Q: What does r²SCAN shifted to the HSE06 gap give for AcSnSbO6 (P-31c)?
A: The n_⊥c (λ = 589 nm) is 1.88 and the refractive index for 589 nm light polarised parallel to the c-axis is 1.86.

Q: What does r²SCAN shifted to the HSE06 gap give for the sodium bismuth cadmium oxide NaBiCd2O4 (I-4m2, No. 119)?
A: The n_⊥c (λ = 589 nm) is 2.90 and the refractive index for 589 nm light polarised parallel to the c-axis is 2.68.

Q: What does r²SCAN shifted to the HSE06 gap give for KSmP2S7 (P21/c, No. 14)?
A: The n(589 nm) at 6° from the a axis is 2.24, the refractive index at 589 nm for light polarized along b is 2.30 and the refractive index approximately perpendicular to (001) at a wavelength of 589 nm is 2.37.

Q: What does r²SCAN+rVV10 shifted to the HSE06 gap give for RhICl2 (C2/m, No. 12)?
A: The principal refractive index at 589 nm (axis inclined 23° to c) is 2.46, the n(589 nm) at 36° from the a axis is 2.84 and the refractive index at 589 nm for light polarized along b is 2.94.